Ga$_3$InSe$_4$ (#156) by PET-OMat-S+D3(BJ) (machine-learned potential) => cell volume 205.2 Å³, number of formula units Z 1, volume per atom 25.65 Å³
Be$_2$SSe$_4$Zn$_3$ (#160) by HSE => cell volume (hexagonal axes, Z = 3) 601.6 Å³